ScTi4C5 (space group I4/m), spin-orbit: if heavy / r2SCAN with the coupling to phonons / Sommerfeld coefficient γ (r2SCAN, SOC-corrected where applicable) 7.29 mJ/(mol K²)